crystal  symmetry  system  method  remark  result
NaMgSbCl6  P312  -  BLYP  -  bulk modulus 25 GPa
D024 HfPt3  -  CB electrons  r²SCAN + SOC  The undoped crystal's own electrons and holes change the coefficient by 10 μV/K or more up to 10²¹ per cm³ at 300 K, up to 10²¹ at 600 K and up to 10²¹ at 900 K, and the second set's often at heavier doping and lower temperature too. Those values hang on the overlap, and on giving electrons and holes the same relaxation time. HSE06 gives these bands no gap  Seebeck coefficient at 300 K (doping 1e+18 per cm³) -7 μV/K; Seebeck coefficient at 300 K (doping 1e+19 per cm³) -7 μV/K; Seebeck coefficient at 300 K (doping 1e+20 per cm³) -7 μV/K; Seebeck coefficient at 300 K (doping 1e+21 per cm³) -8 μV/K